{"formula": "LiCo3Fe3Si3Ge", "sg": "R3m, rhombohedral", "xc": "WC", "remark": "another spin order may be lower", "total magnetic moment per formula unit [μB]": 5.84}
{"formula": "KAuI3", "sg": "I4/mmm, tetragonal", "xc": "r2SCAN+rVV10", "total magnetic moment [μB/formula unit]": 0.00}
{"formula": "LaF3", "sg": "Pm-3n", "xc": "DFT (r2SCAN)", "net moment [μB/formula unit]": 0.00}
{"formula": "Eu2PdGe", "sg": "Amm2, orthorhombic", "xc": "r2SCAN+rVV10", "net moment [μB/formula unit]": 14.2}
{"formula": "Ca5Sn2", "sg": "Cccm, orthorhombic", "xc": "DFT (r2SCAN)", "M_tot per f.u. [Bohr magnetons]": 0.00}
{"formula": "V3S2Se4", "sg": "P3m1", "xc": "LDA (VWN)", "remark": "another spin order may be lower", "M_tot per f.u. [Bohr magnetons]": 1.78}
{"formula": "MoIr", "sg": "P4/mmm", "xc": "DFT (r2SCAN)", "magnetic moment [μB per formula unit]": 0.00}
{"formula": "LiIn2PSe2", "sg": "I-4m2, tetragonal", "xc": "r2SCAN+rVV10", "total spin moment [μB per formula unit]": 0.00}